DFT results

r²SCAN+rVV10 gives a (100) slab of CrO2F2 (chromyl fluoride) [P21/c] (O termination above O and Cr, from the bulk band edges) a surface EA of 6.28 eV.

r²SCAN+rVV10 predicts that a (10-1) slab of C30H28Co2N6O10 [P-1] (H (out of C3H3) termination above O (out of CNO), half a plane of H, H, O, H (out of CH), N (out of CNO), O (out of C2O), CoH (out of CoHN2), CH (out of C3H3), C2O (out of C2H3O), 2 C, CH (out of CH2) and C, from the bulk band edges) has a surface EA of 2.53 eV.

HSE06 predicts that a (010) slab of Au2BaSiTe4 [I222] (2 Te termination above BaAu2Si, from the bulk band edges) has a surface EA of 4.37 eV.

HSE06 predicts that a (011) slab of orthorhombic lanthanum gallate [Pnma] (half a plane of O termination above half a plane of Ga, half a plane of O and LaO, from the bulk band edges) has a surface EA of 2.16 eV.

r2SCAN gives a (010) slab of RbH2OF [Pnma] (t_film = 8.3 Å) a surface EA of 0.79 eV.

HSE06 predicts that a (11-20) slab of CoSrAsO6 [P312] (t_film = 7.3 Å) has a surface EA of 5.68 eV.

HSE06 gives the (110) surface of NbO2 [I41/a] (ending in O over O and Nb, from the bulk band edges) a surface EA of 3.69 eV.

r2SCAN gives a (11-20) slab of InLaBa3O6 [R-3c] (2 Ba termination above 2 O, from the bulk band edges) a surface EA of 0.14 eV.

HSE06 predicts that the (001) surface of BiAs3S6 [P21/m] (ending in S over As, S and As, from the bulk band edges) has a surface EA of 4.29 eV.

HSE06 gives a (021) slab of thortveitite-type zinc pyrovanadate (O termination above O, from the bulk band edges) a surface EA of 5.24 eV.

HSE06 predicts that a (0001) slab of Bi2MnTe4 (manganese bismuth telluride) [R-3m] (Te termination above Bi, from the bulk band edges) has a surface EA of 3.90 eV.

r2SCAN predicts that the (011) surface of CaCN2 [Pnma] (ending in N over CaC, from the bulk band edges) has a surface EA of 0.63 eV.

r2SCAN gives a (100) slab of ordered Ga0.25Al0.75N [Pmn21] (Al2N2 termination above GaAlN2, from the bulk band edges) a surface EA of 1.97 eV.

HSE06+D3 predicts that a two-dimensional (2D) nanosheet of ScSe2 [P-1] (2 ML) has a surface EA of 4.35 eV.

r²SCAN+U gives a (210) slab of CoSb2O4 [P42/m] (half a plane of Co termination above SbO2, from the bulk band edges) a surface EA of 3.21 eV.

r²SCAN+rVV10 gives a (40-1) slab of SrAs2O4 [C2] (As termination above O, O, O, As, Sr, O and As, from the bulk band edges) a surface EA of 2.06 eV.